Simulation summary

## Cr₃Ni₁₂Zn (P4/mmm)
DFT-r2SCAN results
ΔE_hull: 15 meV per atom
cohesive energy: 4.25 eV/atom
density of states at the Fermi energy: 0.94 per eV per atom
γ_band: 35.5 mJ/(mol K²)
density ρ: 8.76 g/cm^3

## Li₂PtIn (F4̄3m)
DFT-r2SCAN results
ΔE_hull: 0.0 meV per atom
cohesive energy: 3.44 eV/atom
density of states at the Fermi energy: 0.34 per eV per atom
γ_band: 3.20 mJ/(mol K²)
density ρ: 8.49 g/cm^3
E_form (SOC): -0.613 eV/atom

## La₄IrPtI₂ (P2/m)
r²SCAN+rVV10 results
ΔE_hull: 0.0 meV per atom
cohesive energy: 5.49 eV/atom
density of states at the Fermi energy: 0.60 per eV per atom
γ_band: 11.36 mJ/(mol K²)
density ρ: 7.74 g/cm^3
E_form (SOC): -1.276 eV/atom

## ScGa2Al (P4/mmm)
DFT-r2SCAN results
ΔE_hull: 2 meV per atom
cohesive energy: 3.83 eV/atom
density of states at the Fermi energy: 0.37 per eV per atom
γ_band: 3.48 mJ/(mol K²)
density ρ: 5.23 g/cm^3

## Ag2In2Bi (P4/mbm)
DFT-r2SCAN results
ΔE_hull: 143 meV per atom
cohesive energy: 2.49 eV/atom
density of states at the Fermi energy: 0.37 per eV per atom
γ_band: 4.35 mJ/(mol K²)
density ρ: 9.28 g/cm^3
E_form (SOC): 0.080 eV/atom

## PdAl6Si2 (P-62m)
DFT-r2SCAN results
ΔE_hull: 92 meV per atom
cohesive energy: 4.02 eV/atom
density of states at the Fermi energy: 0.25 per eV per atom
γ_band: 5.31 mJ/(mol K²)
density ρ: 3.74 g/cm^3

## W₃MnIr₄ (I4/mmm)
DFT-r2SCAN results
ΔE_hull: 55 meV per atom
cohesive energy: 7.24 eV/atom
density of states at the Fermi energy: 0.49 per eV per atom
γ_band: 9.28 mJ/(mol K²)
density ρ: 19.58 g/cm^3
E_form (SOC): -0.282 eV/atom

## Co2N (Cmmm)
DFT-r2SCAN results
ΔE_hull: 204 meV per atom
cohesive energy: 4.55 eV/atom
density of states at the Fermi energy: 0.28 per eV per atom
γ_band: 2.01 mJ/(mol K²)
density ρ: 7.81 g/cm^3
observed: Co2N (Pnnm): density 7.66 g/cm³ (X-ray density)